Compound, Space group, Functional, Remark, Result
monoclinic Tl₂Rh₂PuO₆, "C2/m, #12", hybrid DFT (HSE06), -, computed direct band gap 1.71 eV
tetragonal barium triselenide, "P-42₁m, #113", r2SCAN+SOC, "The undoped crystal's own electrons and holes change the coefficient by 10 μV/K or more up to 10¹⁸ per cm³ at 900 K, and the second set's often at heavier doping and lower temperature too. Those values hang on the gap, and on giving electrons and holes the same relaxation time. r2SCAN usually makes a gap too narrow. HSE06 gives these bands a gap of 1.85 eV", intrinsic conductivity per unit relaxation time (σ/τ) at T = 900 K 0.0038 ×10¹⁸ per Ω m s
MgCr2Pd9, P4/mmm, DFT (r2SCAN), -, partial DOS of Cr 3d states at EF per eV and Cr atom 1.44; partial DOS of Pd 4d states at EF per eV and Pd atom 1.08
cubic Cs₂RbFeF₆, "Fm-3m, #225", PBEsol+SOC, -, magnetic moment per atom 0.50 μB/atom
cubic Ba₂ZnRuO₆, "Fm-3m, #225", DFT (r2SCAN), -, Re εr at 633 nm wavelength 8.2; ε2 at 633 nm 8.6
cubic YScPdAu, "F-43m, #216", DFT (r2SCAN), -, bare conduction-electron plasma energy Ep 6.02 eV; lowest plasmon energy 11.97 eV; localized surface plasmon resonance quality factor −ε1/ε2 at 633 nm 0.69; solar absorptance αs (opaque) 39 %; daylight transmittance of a 10 nm film 55 %; mean imaginary dielectric constant ε₂ due to interband transitions at wavelengths of 800 to 2500 nm 11
cubic Cs₂PbCuF₆, "Fm-3m, #225", DFT (r2SCAN), -, Cu–F nearest-neighbor distance 2.05 Å; Pb–F nearest-neighbor distance 2.44 Å; Cs–F nearest-neighbor distance 3.18 Å
YAgS2, R-3m, r2SCAN+rVV10, -, splitting of the top two valence bands 0.00 eV